When tin-119 Mössbauer spectra of Ni7Sn2GeAs2 (space group I4/mmm, No. 139) is calculated with DFT (r2SCAN), the Sn Mössbauer isomer shift with respect to CaSnO3 or SnO2 is 2.10 mm/s, the QS(Sn) is -0.56 mm/s, the tin electric field gradient (V_zz) is 6.76 ×10²¹ V/m² and the EFG asymmetry parameter η at the Sn site is 0.00.

We ran r2SCAN+rVV10 on K2Cu3S2Br (space group R-3m, No. 166) and found that its magnetization M is 0.00 μB per atom.

We ran DFT (PBEsol) on Y substituting for Hf in HfMn (space group Fd-3m) (1 in 12) (remark: doubtful) and found that its substitution energy is 1.08 eV.

We ran DFT (r2SCAN) on a disordered solid solution of Ga0.875Mo0.125P (space group F-43m, No. 216) and found that its ΔE_mix is 56.9 meV per atom, its interaction parameter Ω is 1.040 eV per shared site, its net spin moment m_s is 0.00 μB per atom, its density ρ is 4.24 g/cm3 and its relative excess volume V^E/V_Vegard is 0.7 %.

When C2H6Hg (space group P2_1/c, No. 14) is calculated with G0W0+BSE, the binding energy E_b of the lowest-energy direct exciton is 1.106 eV and the RI at 589 nm (incl. excitons) is 1.817.

We ran DD-RSH-CAM on Y2CN2O2 (space group P-3m1, No. 164) (biaxially strained by +3% in the (0001) plane, cell otherwise fixed) and found that its calculated minimum direct band gap is 6.024 eV.

We ran r2SCAN+rVV10 with HSE06 band edges on V on Zn's site in Cd3ZnTe4 (space group P-43m) (in the growth that favours it most) and found that its charge-state +2 formation energy (E_F at the VB maximum) is 0.75 eV, its charge-state +1 formation energy (E_F at the VB maximum) is 0.22 eV, its charge-state 0 formation energy (E_F at the VB maximum) is 1.07 eV and its charge-state -1 formation energy (E_F at the VB maximum) is 3.25 eV.

When CaZnGe (space group P6_3/mmc, No. 194) is calculated with HSE06 + SOC, the intrinsic carrier concentration at 300 K is 6e+19 per cm³, the intrinsic carrier concentration at 600 K is 9.2e+19 per cm³ and the intrinsic carrier concentration at 900 K is 1.4e+20 per cm³.